[r²SCAN+rVV10] trigonal CsS2Se12Sn7 (P-3): unit cell volume (22 atoms) = 784.7 Å³
[PBE+U] monoclinic F9LiNi2Pb (C2/c): unit cell volume = 648.4 Å³, number of atoms in the cell = 52, volume per atom = 12.47 Å³